Li2Ti6O13 (C2/m), (010) surface, ending in Li2Ti6O13 over Li2Ti6O13, from the bulk band edges by DFT-HSE06 -> surface ionization energy 7.99 eV
BaGeS3(10-1) slab (P2_1/c), outermost layer BaS, subsurface S, from the bulk band edges by DFT-HSE06 -> surface ionization energy 5.58 eV
RbCrO3Cl (rubidium chlorochromate) (P2_1/c), (100) face, outermost layer Cl, subsurface CrO, from the bulk band edges by DFT-r2SCAN -> surface ionization energy 7.90 eV
Y2O2(O2) (C2/m), (11-1) face, outermost layer O, subsurface O and Y, from the bulk band edges by DFT-r2SCAN -> surface ionization energy 5.84 eV
InTe (indium(II) telluride), nanosheet by revTPSS -> ionization energy 5.54 eV
La3Gd5O12 (I212121), (011) surface, ending in GdO2 over LaGdO2, from the bulk band edges by DFT-r2SCAN -> surface ionization energy 4.63 eV
MnFeO(BO3) (Pnma), (110) surface, ending in half a plane of O over B, from the bulk band edges by r2SCAN+U -> surface ionization energy 4.75 eV
Ca2Bi2O5(010) slab (P-1), outermost layer CaBi, subsurface BiO, from the bulk band edges by DFT-r2SCAN -> surface ionization energy 4.95 eV